crystal & symmetry & method & remark & result & experimental value \\
\hline
lammerite (As2Cu3O8) & P21/c & PBE0 & - & formation energy -1.1 eV per atom & formation enthalpy -1522.6 kJ/mol (298 K) \\
orthorhombic AgNaTe & Cmme & TASK & doubtful & electron effective mass 0.36 electron masses & - \\
monoclinic PaS4Y & C2/m & r²SCAN+rVV10 & - & energy above hull 53 meV/atom; cohesive energy 5.91 eV/atom; density 4.61 g/cm³; formation energy with spin-orbit coupling -2.006 eV/atom & - \\
triclinic BaCoO8S2 & P-1 & r²SCAN+U & - & computed least direct gap 3.81 eV & - \\
monoclinic AsIn6N2P3 & Cm & PET-OMat-S (machine-learned potential) & - & volume 23 Å³ per atom & - \\
InAs0.375Sb0.625/In0.625Al0.375Sb heterojunction (substrate: InAs0.375Sb0.625(001)) & - & HSE06+SOC & a layer has next to no gap & electron barrier from the first layer into the second 0.805 eV; hole barrier from the first layer into the second -0.007 eV; computed first layer's gap -0.027 eV; computed second layer's gap 0.772 eV & - \\
tetragonal CaLi2Se4Si & I-42m & r²SCAN shifted to the HSE06 gap & - & refractive index at long wavelengths 2.30; electronic permittivity 5.31; refractive index at 589 nm 2.42; birefringence at long wavelengths 0.027; birefringence at 589 nm 0.033; onset of direct absorption at 1 per μm 3.86 eV & - \\
ZnNiPt2O6 & Cmmm & r²SCAN+U & - & mean Bader charge (Zn) 1.38 e; mean Bader charge (Ni) 1.09 e; mean Bader charge (Pt) 1.63 e; mean Bader charge (O) -0.95 e & - \\
trigonal MnO6SnTe & P-31c & r²SCAN+U & - & electron effective mass 0.34 electron masses & - \\
tetragonal GaGeMg2Rh4 & P4/mmm & DFT-r2SCAN & - & states at the Fermi level 0.19 per eV per atom & - \\
hexagonal CaGaZn & P63/mmc & DFT-r2SCAN & - & formation energy -0.5 eV per atom & - \\
rhombohedral Al2Cd3S5Se & R3 & SevenNet-l3i5 (machine-learned potential) & without LO-TO splitting & highest zone-center phonon 424 cm⁻¹ & - \\